[r2SCAN with HSE06 band edges] α-ZnP2, O_P center, site 8b at 0.01 0.02 0.37: zero phonon line (electron capture at charge +1) = 1.16 eV, classical barrier to nonradiative capture (electron capture at charge +1) = 0.03 eV
[r2SCAN with HSE06 band edges] post-aragonite BaCO3, F_O center, site 4e at 0.25 0.55 0.63 (remark: further charges may be stable): zero phonon line (hole capture at charge 0) = 3.49 eV, relaxation energy (hole capture at charge 0) = 2.73 eV, mean phonon energy (hole capture at charge 0) = 66 meV, lower bound on the Huang Rhys factor (hole capture at charge 0) = 41.4, classical barrier to nonradiative capture (hole capture at charge 0) = 0.05 eV
[r2SCAN with HSE06 band edges] Sb2(SO4)3 (#14), Co_Sb center, site 4e at 0.35 0.06 0.78 (remark: further charges may be stable): zero phonon line (electron capture at charge 0) = 4.18 eV, relaxation energy (electron capture at charge 0) = 1.27 eV, emission peak if radiative (electron capture at charge 0) = 2.91 eV, emission width at 300 K (electron capture at charge 0) = 0.81 eV
[r2SCAN with HSE06 band edges] Hf3N4 (#12), N_i center (remark: further charges may be stable): zero phonon line (electron capture at charge +1) = 0.96 eV, relaxation energy (electron capture at charge +1) = 0.70 eV
[r2SCAN with HSE06 band edges] MgGeN2 (#122), Va_Ge center: zero phonon line (hole capture at charge 0) = 2.24 eV, relaxation energy (hole capture at charge 0) = 1.04 eV, mean phonon energy (hole capture at charge 0) = 40 meV, lower bound on the Huang Rhys factor (hole capture at charge 0) = 26.1, classical barrier to nonradiative capture (hole capture at charge 0) = 0.35 eV, emission peak if radiative (hole capture at charge 0) = 1.20 eV
[r2SCAN with HSE06 band edges] Li2GeF6 (#136), Tm_Li center: zero phonon line (hole capture at charge 0) = 5.32 eV, relaxation energy (hole capture at charge 0) = 2.17 eV, mean phonon energy (hole capture at charge 0) = 53 meV, lower bound on the Huang Rhys factor (hole capture at charge 0) = 41.0, emission peak if radiative (hole capture at charge 0) = 3.15 eV
[r2SCAN with HSE06 band edges] BaSr2O3 (#164), N_O center, site 2d at 1/3 2/3 0.82 (remark: further charges may be stable): zero phonon line (hole capture at charge -1) = 2.53 eV, relaxation energy (hole capture at charge -1) = 0.82 eV, mean phonon energy (hole capture at charge -1) = 36 meV, lower bound on the Huang Rhys factor (hole capture at charge -1) = 22.6, classical barrier to nonradiative capture (hole capture at charge -1) = 0.89 eV, emission peak if radiative (hole capture at charge -1) = 1.71 eV
[r2SCAN+rVV10 with HSE06 band edges] ScI3 (#148), Cu_i center (remark: further charges may be stable): zero phonon line (hole capture at charge 0) = 2.44 eV, relaxation energy (hole capture at charge 0) = 0.39 eV, mean phonon energy (hole capture at charge 0) = 22 meV, lower bound on the Huang Rhys factor (hole capture at charge 0) = 17.9, classical barrier to nonradiative capture (hole capture at charge 0) = 2.71 eV, emission peak if radiative (hole capture at charge 0) = 2.06 eV
[r2SCAN with HSE06 band edges] double perovskite Sr2YTaO6, Ti_Ta center (remark: further charges may be stable): zero phonon line (electron capture at charge 0) = 4.23 eV, relaxation energy (electron capture at charge 0) = 1.25 eV, mean phonon energy (electron capture at charge 0) = 55 meV, lower bound on the Huang Rhys factor (electron capture at charge 0) = 22.5, classical barrier to nonradiative capture (electron capture at charge 0) = 1.77 eV, emission peak if radiative (electron capture at charge 0) = 2.98 eV
[r2SCAN with HSE06 band edges] BaAl4S7 (#31), Ba_i center (remark: further charges may be stable): zero phonon line (hole capture at charge +1) = 3.22 eV, relaxation energy (hole capture at charge +1) = 0.30 eV, mean phonon energy (hole capture at charge +1) = 38 meV, lower bound on the Huang Rhys factor (hole capture at charge +1) = 7.9, classical barrier to nonradiative capture (hole capture at charge +1) = 7.16 eV, emission peak if radiative (hole capture at charge +1) = 2.92 eV